First-principles data

1. CoFe3In3HfO12 (P63mc): r2SCAN+U (remark: the magnetic order is undecided) largest atomic magnetic moment 3.83 μ_B, magnetic polarization J 0.00 T
2. CaCu5V2O12 (Pn-3): r²SCAN largest atomic magnetic moment 0.83 μ_B, magnetic polarization J 0.06 T, magnitude of the spin polarisation of the Fermi-level density of states 100 %, ferromagnetic stabilization energy relative to the lowest competing magnetic order -43 meV per magnetic atom
3. Fe7Al12 (P-1): r²SCAN largest atomic magnetic moment 2.40 μ_B, magnetic polarization J 0.00 T, magnitude of the spin polarisation of the Fermi-level density of states 0.00 %, ferromagnetic stabilization energy relative to the lowest competing magnetic order -6 meV per magnetic atom
4. LiCa3GdPd11O16 (Cm): r2SCANh (remark: the magnetic order is undecided) largest atomic magnetic moment 6.90 μ_B, magnetic polarization J 0.22 T, ferromagnetic stabilization energy relative to the lowest competing magnetic order 0.0 meV per magnetic atom